- orthorhombic Ti5Bi4Sr2O18 (Aea2, no. 41): r²SCAN, on the structure from HSE06, of the electrons alone, at long wavelengths index of refraction computed with r²SCAN 2.402, Δn (r2SCAN) 0.087